DFT-r2SCAN run on MgZr2Ir2 in No. 71 finished: lightness (L*) = 72, CIE 1976 a* coordinate = 5, color parameter b* = -4, CIE 1976 a,b chroma = 6
r2SCAN+rVV10 run on La4Cu3Bi8 in No. 115 finished: lightness (L*) = 74, CIE 1976 a* coordinate = 0.00, color parameter b* = -3, CIE 1976 a,b chroma = 3